First-principles data

Compound  Symmetry  Method  Result
Fe$_{6}$NiV$_{5}$  Immm  r²SCAN  elastic constant (C11) 255 GPa; elastic constant (C12) 102 GPa; elastic constant (C13) 46.8 GPa; elastic constant (C22) 222 GPa; elastic constant (C23) 96.7 GPa; elastic constant (C33) 261 GPa
BiNO$_{5}$Sr  Cm  r²SCAN  elastic constant (C46) -0.8 GPa
palladium dioxide  Pnnm  r²SCAN  elastic constant (C44) 73.0 GPa; elastic constant (C55) 114 GPa; elastic constant (C66) 177 GPa
Cu$_{3}$Ga$_{4}$NiY$_{2}$  P$\bar{4}$m2  r²SCAN  elastic constant (C11) 171 GPa; elastic constant (C12) 58.5 GPa; elastic constant (C13) 90.3 GPa; elastic constant (C33) 156 GPa; elastic constant (C44) 47.3 GPa; elastic constant (C66) 41.6 GPa
Mg$_{3}$RhSn$_{3}$  P6$_{3}$/mmc  r²SCAN  elastic constant (C11) 89.3 GPa; elastic constant (C12) 47.0 GPa; elastic constant (C13) 38.8 GPa; elastic constant (C33) 110 GPa; elastic constant (C44) 26.9 GPa
C$_{20}$H$_{16}$Cu$_{2}$N$_{4}$O$_{21}$V$_{8}$  P$\bar{1}$  r2SCAN+rVV10  elastic constant (C44) 10.9 GPa; elastic constant (C55) 18.6 GPa; elastic constant (C66) 15.3 GPa; elastic constant (C14) 3.0 GPa; elastic constant (C15) 9.7 GPa; elastic constant (C16) -2.7 GPa
Mo$_{2}$Nb$_{2}$Zr  Cmcm  r²SCAN  elastic constant (C11) 283 GPa; elastic constant (C12) 128 GPa; elastic constant (C13) 117 GPa; elastic constant (C22) 257 GPa; elastic constant (C23) 160 GPa; elastic constant (C33) 218 GPa
As$_{4}$HfNi$_{3}$PdTiZr  Pm  r²SCAN  elastic constant (C11) 212 GPa; elastic constant (C12) 102 GPa; elastic constant (C13) 93.0 GPa; elastic constant (C22) 226 GPa; elastic constant (C23) 108 GPa; elastic constant (C33) 264 GPa
C$_{6}$H$_{10}$N$_{8}$S$_{2}$  C2/c  r2SCAN+rVV10  elastic constant (C46) 6.8 GPa
Sn5Bi  P6/mmm  r²SCAN  elastic constant (C11) 94.6 GPa; elastic constant (C12) 57.6 GPa; elastic constant (C13) 4.4 GPa; elastic constant (C33) 144 GPa; elastic constant (C44) 22.7 GPa
C3H10Cu2N14  P-1  r2SCAN+rVV10  elastic constant (C45) -1.1 GPa; elastic constant (C46) -2.2 GPa; elastic constant (C56) 1.8 GPa
BaRu2O6  Pbam  r²SCAN  elastic constant (C44) 59.4 GPa; elastic constant (C55) 95.6 GPa; elastic constant (C66) 77.2 GPa
CeHf7O16  P-1  r²SCAN  elastic constant (C44) 112 GPa; elastic constant (C55) 108 GPa; elastic constant (C66) 71.6 GPa; elastic constant (C14) -2.6 GPa; elastic constant (C15) -30.2 GPa; elastic constant (C16) 9.3 GPa
Sr3Al2Si2  Immm  r²SCAN  elastic constant (C11) 121 GPa; elastic constant (C12) 16.8 GPa; elastic constant (C13) 22.0 GPa; elastic constant (C22) 78.6 GPa; elastic constant (C23) 24.1 GPa; elastic constant (C33) 93.5 GPa
Sr5Ga2  C2/c  r²SCAN  elastic constant (C46) -0.2 GPa
O$_{12}$Sc$_{2}$Se$_{4}$Sr  P$\bar{1}$  r²SCAN  elastic constant (C11) 111 GPa; elastic constant (C12) 25.0 GPa; elastic constant (C13) 41.9 GPa; elastic constant (C22) 57.4 GPa; elastic constant (C23) 32.8 GPa; elastic constant (C33) 85.6 GPa